Calculated properties

TaCoNi [I4mm], (100) surface, 6.2 Å film by PBEsol+DMFT => electronic specific-heat coefficient γ 12.225 mJ/(mol K²)
AgCo [R-3m], (0001) in-plane biaxial strain of +1.6%, no out-of-plane cell relaxation by PBEsol+DMFT => electronic specific-heat coefficient γ 109.12 mJ/(mol K²)
Ti6PtIn [Pm-3] by PBEsol+DMFT => electronic specific-heat coefficient γ 29.064 mJ/(mol K²)
TiF [R-3m], +2% biaxial strain in the (0001) plane, other dimensions held by PBEsol+DMFT => electronic specific-heat coefficient γ 0.870 mJ/(mol K²)
vanadium disulfide (VS2) [P63mc] by PBEsol+DMFT => electronic specific-heat coefficient γ 10.257 mJ/(mol K²)
Cu3Rh [I4/mmm] by PBEsol+DMFT => electronic specific-heat coefficient γ 6.060 mJ/(mol K²)
GaCo2Ge [Fm-3m], biaxially strained by +4.5% in the (001) plane by PBEsol+DMFT => electronic specific-heat coefficient γ 15.452 mJ/(mol K²)
AlNi2Pd [P4/mmm] by PBEsol+DMFT => electronic specific-heat coefficient γ 22.424 mJ/(mol K²)
Ir6FeCr [P4/mmm], periodic 1/1 multilayer by PBEsol+DMFT => electronic specific-heat coefficient γ 45.400 mJ/(mol K²)
Ni4Co [I4/m] by PBEsol+DMFT => electronic specific-heat coefficient γ 137.85 mJ/(mol K²)
VFe2Pt2 [C2/m], -2% uniaxial strain along [010] by PBEsol+DMFT => electronic specific-heat coefficient γ 53.05 mJ/(mol K²)
RhLaBN [P4/nmm] by PBEsol+DMFT => electronic specific-heat coefficient γ 2.140 mJ/(mol K²)
Ru2Ni3Cu2 [R-3m], (11-20) surface, 3.9 Å film by PBEsol+DMFT => electronic specific-heat coefficient γ 78.82 mJ/(mol K²)
Zn2CuMgSe4 [I-42m], +2% strain applied along the [100] axis by PBEsol+DMFT => electronic specific-heat coefficient γ 10.336 mJ/(mol K²)
RuLaGe [P4/nmm] by PBEsol+DMFT => electronic specific-heat coefficient γ 5.697 mJ/(mol K²)
ZrMnGe [P-62m], on the lattice of TaMnGe by PBEsol+DMFT => electronic specific-heat coefficient γ 14.070 mJ/(mol K²)